{"compound": "PbSrZr2O6", "space_group": "Cmmm", "method": "MACE-MPA-0 (machine-learned potential)", "volume of the unit cell [Å³]": 290.9, "number of atoms in the cell": 20, "volume per atom [Å³]": 14.54}
{"compound": "B2S3-I", "method": "optB88-vdW", "unit-cell volume [Å³]": 790.0, "number of atoms in the cell": 40, "volume per atom [Å³]": 19.75}
{"compound": "In3PSb2", "space_group": "P3m1", "method": "DFT-LDA", "cell volume (Z = 2) [Å³]": 367.0}
{"compound": "Y3GeC", "space_group": "Pm-3m", "method": "PET-OMat-S (machine-learned potential)", "unit cell volume [Å³]": 111.6, "number of atoms in the cell": 5}
{"compound": "Zn2AlAsO6", "space_group": "R3", "method": "r2SCAN+rVV10", "unit cell volume (hexagonal axes) [Å³]": 286.5, "number of atoms in the cell": 30}
{"compound": "KH", "space_group": "Fm-3m", "method": "MACE-MPA-0 (a learned potential that was trained on PBE), at its own relaxed structure and not DFT's", "cell volume (Z = 4) [Å³]": 181.1}
{"compound": "Hf4Ti2SiGe3", "space_group": "Amm2", "method": "r2SCAN+D3(BJ)", "conventional cell volume [Å³]": 348.9, "number of formula units Z": 2, "volume per atom [Å³]": 17.44}
{"compound": "Pb2GeTe3", "space_group": "P3m1", "method": "DFT (PBE)", "cell volume V [Å³]": 398.4, "number of formula units Z": 2, "volume per atom [Å³]": 33.20}
{"compound": "half-Heusler YNiSb", "method": "BEEF-vdW", "volume of the conventional unit cell (Z = 4) [Å³]": 261.6}
{"compound": "BaCaNi2Ru2Ge4", "space_group": "C222", "method": "r2SCAN meta-GGA", "unit cell volume (20 atoms) [Å³]": 377.0, "volume per atom [Å³]": 18.85}
{"compound": "V5Pt", "space_group": "Cmmm", "method": "DFT (PBEsol)", "unit cell volume (12 atoms) [Å³]": 158.3, "volume per atom [Å³]": 13.19}
{"compound": "ZnHfSb", "space_group": "P4/nmm", "method": "PET-OMat-S (machine-learned potential)", "unit-cell volume (Z = 2) [Å³]": 128.9, "volume per atom [Å³]": 21.48}
{"compound": "Hf2CP", "space_group": "R3m", "method": "DFT (PBEsol)", "conventional cell volume (hexagonal axes) [Å³]": 227.0, "number of formula units Z": 3, "volume per atom [Å³]": 18.91}
{"compound": "Th5Sn2As4N4", "space_group": "R-3m", "method": "r2SCAN+rVV10", "unit cell volume (hexagonal axes) [Å³]": 999.0, "number of atoms in the cell": 45}
{"compound": "TiNbN2", "space_group": "P4/mmm", "method": "DFT (PBEsol)", "volume of the conventional unit cell [Å³]": 39.74, "number of atoms in the cell": 4, "volume per atom [Å³]": 9.935}
{"compound": "TiWRuIr", "space_group": "P4mm", "method": "MACE-MPA-0 (machine-learned potential)", "volume of the unit cell (Z = 1) [Å³]": 59.98, "volume per atom [Å³]": 14.99}